Simulation summary

r²SCAN gives Zn5Rh (P-62m, hexagonal) a unscreened plasma energy of free electrons of 6.97 eV, a least unscreened plasma energy over polarisations of 6.37 eV, a lowest plasmon of 13.84 eV, a plasmonic quality −ε1/ε2 at 633 nm of 0.65, a sunlight absorbed by an opaque piece of 32 % and a daylight through a 10 nm film of 35 %. r²SCAN predicts that AlPd6Mn (P4/mmm, tetragonal) has a unscreened plasma energy of free electrons of 5.26 eV, a plasmonic quality −ε1/ε2 at 633 nm of 0.05, a sunlight absorbed by an opaque piece of 36 %, a daylight through a 10 nm film of 18 %, a width of hyperbolic range of 0.00 eV and a mean interband ε2 from 800 to 2500 nm of 34. r²SCAN predicts that RhLaGeF (P4/nmm, tetragonal) has a unscreened plasma energy of free electrons of 2.66 eV, a least unscreened plasma energy over polarisations of 0.60 eV, a lowest plasmon of 13.12 eV, an interband onset of 0.53 eV, a sunlight absorbed by an opaque piece of 55 % and a daylight through a 10 nm film of 29 %. r²SCAN gives Pd7ScSr2P3 (I-4m2, tetragonal) a unscreened plasma energy of free electrons of 3.06 eV, a least unscreened plasma energy over polarisations of 1.26 eV, a lowest plasmon of 13.03 eV, a plasmonic quality −ε1/ε2 at 633 nm of 0.11, a sunlight absorbed by an opaque piece of 46 % and a daylight through a 10 nm film of 32 %. r²SCAN predicts that CaAuIn (P-62m) has a unscreened plasma energy of free electrons of 4.50 eV, a least unscreened plasma energy over polarisations of 4.02 eV, a lowest plasmon of 10.83 eV, a plasmonic quality −ε1/ε2 at 633 nm of 0.58, a sunlight absorbed by an opaque piece of 35 % and a daylight through a 10 nm film of 29 %. r²SCAN predicts that ordered Hf0.5Ti2.5Zn2 (P4/mmm, tetragonal) has a unscreened plasma energy of free electrons of 2.37 eV, a least unscreened plasma energy over polarisations of 0.96 eV, a lowest plasmon of 15.63 eV, a plasmonic quality −ε1/ε2 at 633 nm of 0.11, a sunlight absorbed by an opaque piece of 43 % and a daylight through a 10 nm film of 23 %. r²SCAN gives AlIrCaSi2 (I-4m2, tetragonal) a unscreened plasma energy of free electrons of 4.11 eV, a least unscreened plasma energy over polarisations of 3.18 eV, a lowest plasmon of 17.49 eV, a sunlight absorbed by an opaque piece of 48 %, a daylight through a 10 nm film of 25 % and a width of hyperbolic range of 0.00 eV. r²SCAN gives CaCu2AgAs2 (P-3m1) a unscreened plasma energy of free electrons of 3.46 eV, a least unscreened plasma energy over polarisations of 2.09 eV, a lowest plasmon of 14.14 eV, a sunlight absorbed by an opaque piece of 55 %, a daylight through a 10 nm film of 40 % and a width of hyperbolic range of 0.41 eV. r²SCAN predicts that RhNiLaGe2 (I-4m2, tetragonal) has a unscreened plasma energy of free electrons of 4.33 eV, a least unscreened plasma energy over polarisations of 3.67 eV, a lowest plasmon of 14.04 eV, a sunlight absorbed by an opaque piece of 47 %, a daylight through a 10 nm film of 31 % and a width of hyperbolic range of 0.00 eV. r²SCAN gives ZnRh3Fe2 (P4/mmm, tetragonal) a unscreened plasma energy of free electrons of 4.86 eV, a least unscreened plasma energy over polarisations of 4.31 eV, a sunlight absorbed by an opaque piece of 42 %, a daylight through a 10 nm film of 13 %, a width of hyperbolic range of 0.00 eV and a mean interband ε2 from 800 to 2500 nm of 19. r²SCAN gives TiNb2Ge6 (C222) a unscreened plasma energy of free electrons of 3.67 eV, a least unscreened plasma energy over polarisations of 3.50 eV, a lowest plasmon of 19.13 eV, a sunlight absorbed by an opaque piece of 44 %, a daylight through a 10 nm film of 13 % and a width of hyperbolic range of 0.00 eV. r²SCAN predicts that La4Al13 (C2/m) has a unscreened plasma energy of free electrons of 2.69 eV, a least unscreened plasma energy over polarisations of 2.26 eV, a lowest plasmon of 13.26 eV, a plasmonic quality −ε1/ε2 at 633 nm of 0.24, a sunlight absorbed by an opaque piece of 35 % and a daylight through a 10 nm film of 16 %. r²SCAN gives Ni2BaP2 (Fddd, orthorhombic) a unscreened plasma energy of free electrons of 3.38 eV, a least unscreened plasma energy over polarisations of 3.06 eV, a lowest plasmon of 14.44 eV, a plasmonic quality −ε1/ε2 at 633 nm of 0.72, a sunlight absorbed by an opaque piece of 42 % and a daylight through a 10 nm film of 55 %. r²SCAN predicts that MgIr2Al2 (P4/mbm) has a unscreened plasma energy of free electrons of 5.16 eV, a least unscreened plasma energy over polarisations of 4.67 eV, a lowest plasmon of 21.87 eV, a plasmonic quality −ε1/ε2 at 633 nm of 0.21, a sunlight absorbed by an opaque piece of 42 % and a daylight through a 10 nm film of 31 %. r²SCAN+rVV10 gives Pd4Sr3Sb4 (Immm, orthorhombic) a unscreened plasma energy of free electrons of 3.42 eV, a least unscreened plasma energy over polarisations of 2.42 eV, a lowest plasmon of 12.91 eV, a plasmonic quality −ε1/ε2 at 633 nm of 0.20, a sunlight absorbed by an opaque piece of 52 % and a daylight through a 10 nm film of 52 %. r²SCAN gives NiPt3 (Pmm2) a unscreened plasma energy of free electrons of 5.95 eV, a least unscreened plasma energy over polarisations of 4.72 eV, a plasmonic quality −ε1/ε2 at 633 nm of 0.80, a sunlight absorbed by an opaque piece of 26 %, a daylight through a 10 nm film of 20 % and a width of hyperbolic range of 0.00 eV. r²SCAN gives SnPdP (P21/c, monoclinic) a unscreened plasma energy of free electrons of 2.11 eV, a least unscreened plasma energy over polarisations of 1.49 eV, a lowest plasmon of 17.26 eV, a sunlight absorbed by an opaque piece of 46 %, a daylight through a 10 nm film of 16 % and a width of hyperbolic range of 0.00 eV. r²SCAN gives Sn3AlAg4Sr2 (P-4m2, tetragonal) a unscreened plasma energy of free electrons of 5.11 eV, a least unscreened plasma energy over polarisations of 4.53 eV, a lowest plasmon of 11.60 eV, a plasmonic quality −ε1/ε2 at 633 nm of 0.88, a sunlight absorbed by an opaque piece of 37 % and a daylight through a 10 nm film of 46 %. r²SCAN predicts that Al3ZnCu4La2 (P-4m2, tetragonal) has a unscreened plasma energy of free electrons of 4.32 eV, a least unscreened plasma energy over polarisations of 3.67 eV, a lowest plasmon of 12.87 eV, a plasmonic quality −ε1/ε2 at 633 nm of 0.61, a sunlight absorbed by an opaque piece of 35 % and a daylight through a 10 nm film of 34 %. r²SCAN predicts that YPt2In (P63/mmc) has a unscreened plasma energy of free electrons of 4.78 eV, a least unscreened plasma energy over polarisations of 4.16 eV, a lowest plasmon of 12.33 eV, a plasmonic quality −ε1/ε2 at 633 nm of 0.29, a sunlight absorbed by an opaque piece of 40 % and a daylight through a 10 nm film of 34 %. r²SCAN predicts that Sn4Rh2Ba3 (C2/m, monoclinic) has a unscreened plasma energy of free electrons of 2.33 eV, a least unscreened plasma energy over polarisations of 1.75 eV, a lowest plasmon of 11.02 eV, a sunlight absorbed by an opaque piece of 53 %, a daylight through a 10 nm film of 35 % and a width of hyperbolic range of 0.00 eV. r²SCAN gives Pt2PdSc4 (R-3m, rhombohedral) a unscreened plasma energy of free electrons of 3.41 eV, a least unscreened plasma energy over polarisations of 3.26 eV, a lowest plasmon of 11.75 eV, a plasmonic quality −ε1/ε2 at 633 nm of 0.32, a sunlight absorbed by an opaque piece of 47 % and a daylight through a 10 nm film of 43 %. r²SCAN predicts that GaAuLa (Pnma, orthorhombic) has a unscreened plasma energy of free electrons of 3.25 eV, a least unscreened plasma energy over polarisations of 3.07 eV, a lowest plasmon of 12.57 eV, a sunlight absorbed by an opaque piece of 45 %, a daylight through a 10 nm film of 26 % and a width of hyperbolic range of 0.00 eV.